## monoclinic Sc3Zr2Co2 intermetallic (C2/m, #12)
PBEsol+DMFT results
Sommerfeld coefficient γ: 19.999 mJ/(mol K²)

## tetragonal Mo2Au intermetallic (I4/mmm, #139)
PBEsol+DMFT results
Sommerfeld coefficient γ: 5.835 mJ/(mol K²)

## tetragonal Co2PtNi2Al5 intermetallic (P4/mmm, #123), (101) surface plane, 5.5 Å film
PBEsol+DMFT results
Sommerfeld coefficient γ: 38.58 mJ/(mol K²)

## cubic Mn3Rh intermetallic (Pm-3m, #221)
PBEsol+DMFT results
Sommerfeld coefficient γ: 33.720 mJ/(mol K²)